First-principles data

Compound  Symmetry  System  Functional  Remark  Result
CoAg  R-3m  at 8 GPa  EAM (force field)  -  atomic volume 13.6 Å^3/atom
delafossite CuGaO2  R-3m  (10-10) surface, 6.0 Å film  LDA  doubtful: it includes the strain energy of another functional's geometry  specific surface energy 1.87 J/m2
BaCuIn3  No. 107  -  r2SCAN  -  ωp (E ∥ a) 5.6 eV; ωp (E ∥ c) 4.8 eV
Ba2Mg3Si4  No. 2  arsenic incorporated on the silicon sublattice (site 2 of 4), site fraction 1/16  optB88-vdW  -  average DOS within approximately ±0.4 eV of the Fermi level 0.230 states/eV per atom
Sr2PtInO6  No. 14  -  r2SCAN  may be too low, without LO-TO splitting  maximum phonon wavenumber 707 cm-1
LuS(100)/BaGeF6(01-12)  -  -  r2SCAN+rVV10 with HSE06 band edges  this method failed a lab check: a barrier's change between two metals on one substrate  barrier height ΦBn 0.55 eV; barrier height ΦBp 8.00 eV
V3MnRh4  No. 26  -  r2SCAN  -  DOS at EF 0.64 per eV per atom
rucklidgeite (PbBi2Te4)  No. 166  -  r2SCAN + spin-orbit coupling  The undoped crystal's own electrons and holes change the coefficient by 10 μV/K or more up to 10¹⁹ per cm³ at 300 K, up to 10²⁰ at 600 K and up to 10²⁰ at 900 K, and the second set's often at heavier doping and lower temperature too. Those values hang on the gap, and on giving electrons and holes the same relaxation time. r2SCAN usually makes a gap too narrow. HSE06 gives these bands a gap of 0.11 eV  thermopower S (undoped, T = 300 K) 12 μV K⁻¹; thermopower S (undoped, T = 600 K) 51 μV K⁻¹; thermopower S (undoped, T = 900 K) 44 μV K⁻¹
WMo5Rh6  Cmmm  -  r2SCAN  -  worst-axis ρ0λ 8.38 ×10⁻¹⁶ Ω m²
Nb4In2CN  No. 164  -  r2SCAN  -  EFG tensor eigenvalue Vzz for N -0.02 ×10²¹ V/m²
Na5Y4Si4O16F  No. 82  -  r2SCAN shifted to the HSE06 gap  -  zero-frequency electronic refractive index 1.69; high-frequency dielectric constant ε∞ 2.87; n(589 nm) 1.71; long-wavelength birefringence 0.007; Δn at 589 nm 0.007; Abbe number (νd) 62
Ca4MgAl3  No. 57  -  r2SCAN  -  EFG tensor eigenvalue Vzz for Mg -2.08 ×10²¹ V/m²; η of the EFG at Mg 0.43; magnitude of the Mg quadrupole coupling constant 10.0 MHz; highest-frequency Mg NQR line 2.90 MHz
HfCr3C2N2  No. 2  -  HSEsol  -  theoretical band gap Eg 0.00 eV
BaMgAl3  No. 119  -  r2SCAN  -  5p-projected electron count per Ba site in the occupied bands 6.0; mean energy of the filled barium 5p states measured from the Fermi level -13.40 eV; 3p-projected electron count per Al site in the occupied bands 2.7; mean energy of the filled aluminum 3p states measured from the Fermi level -2.17 eV
GdYbV2O8  I-4m2  -  HSE06  -  theoretical smallest direct gap 4.51 eV
Ni6AgAl2  No. 69  -  HSE12s  -  theoretical band gap Eg 0.00 eV